Simulation summary

| crystal | symmetry | system | theory | remark | result |
|---|---|---|---|---|---|
| Li2CoNi6Ga3 | #139 | double counting: fixed, bands: r2scan, kelvin: 600 | r²SCAN+DMFT at 600 K with a fixed double counting, paramagnetic | - | DMFT-calculated electronic gap of the paramagnet 0.0 eV; largest long-lived local moment along one axis in paramagnetic DMFT 1.07 Bohr magnetons; max. local √⟨m_z²⟩ (DMFT) 1.63 Bohr magnetons |
| Rh7In | #225 | - | vdW-DF-cx | without LO-TO splitting | highest Γ-point phonon frequency 266 cm⁻¹ |
| Ag(111) on top of rock salt-structured ZrN(110) | - | - | r²SCAN+rVV10 | - | W_sep 2.28 J m⁻²; min(W_sep, 2γ_metal) 2.28 J m⁻²; Young's contact angle 33 degrees; interlayer distance at the interface 2.37 angstrom |
| CdIr2O4 | #227 | - | r2SCAN | - | E_form -0.8 eV atom⁻¹ |